| Compound | Symmetry | System | Theory | Remark | Result |
|---|---|---|---|---|---|
| BaTa2O6 | P-31m | vacant O site | HSE06 | further charges may be stable | trap level Et − Ev (+2/0) 3.84 eV; trap depth Ec − Et (+2/0) 2.09 eV; trap level Et − Ev (0/−1) 4.97 eV; trap depth Ec − Et (0/−1) 0.96 eV; trap level Et − Ev (−1/−2) 5.50 eV; trap depth Ec − Et (−1/−2) 0.44 eV |
| Hg6TiP4Cl7 | Pa-3 | - | r2SCAN | - | mercury 5d occupation number per atom 9.9; VBM-referenced center of mass of the occupied Hg 5d partial DOS -7.46 eV; titanium 3d occupation number per atom 2.5; phosphorus 3p occupation number per atom 3.8; chlorine 3p occupation number per atom 5.6; VBM-referenced center of mass of the occupied Cl 3p partial DOS -3.74 eV |